Nd-Ir-In compound NdIrIn₂ (Cmcm) / r²SCAN / wavelength (dip in reflectance): 500 nm / reflectance (dip in reflectance): 49 %
BeHg3Te4 (I-42m), (100) surface, 15.7 Å film / PBEsol (remark: doubtful: the cells may differ in a second way, such as a distortion that only some of them made, so their differences needn't come from the stated change) / surface electron affinity: 4.31 eV
Ra₂CuMnP₄O₁₄ (P1) / r2SCAN+U / energy above hull: 5 meV/atom / density: 5.04 g/cm³ / formation energy with spin-orbit coupling: -2.639 eV/atom
La₅Sn₃As (lanthanum tin arsenide) (P6₃/mcm) / r²SCAN / states at the Fermi level: 0.13 per eV per atom
InAlSe₃ (indium aluminum selenide) (Cmc2₁) / vdW-DF-cx / mean electron effective mass: 0.17 m_e
KRb₂BP₂ (C2/c) / r²SCAN / r2SCAN gap without the coupling: 1.97 eV
SrMoSiO5 (C2/c) / r2SCAN+U / net magnetic moment: 0.00 μB/atom
Al₄InP₃As₂ (R3m) / PBEsol / hole mass (harmonic mean over directions): 0.311 m_e / shear modulus (Hill average): 39.77 GPa / Young's modulus (Hill average): 101.7 GPa / elastic constant C11: 137.2 GPa / elastic constant C12: 50.08 GPa